Crystal & Symmetry & Functional & Result \\
\hline
strontium disilicide & No. 212 & GGA-PBE & conventional cell volume (12 atoms) 281.5 Å³; volume per atom 23.46 Å³ \\
Ag2CdSnTe2Se2 & No. 5 & r2SCAN+rVV10 & volume of the conventional unit cell (Z = 2) 485.6 Å³; volume per atom 30.35 Å³ \\